Simulation summary

[r²SCAN shifted to the HSE06 gap] Sr4CeHfO8 [P2/m]: 589 nm refractive index along an indicatrix axis inclined at 11° to a = 1.90, refractive index n for 589 nm light polarised at 11° to the c axis = 1.92, index of refraction along b at a wavelength of 589 nm = 1.95
[r²SCAN shifted to the HSE06 gap] Ba3RuO6 [P21/c]: refractive index n for 589 nm light polarised at 6° to the c axis = 1.75, index of refraction along b at a wavelength of 589 nm = 2.30, refractive index at 589 nm nearly normal to the bc plane = 3.36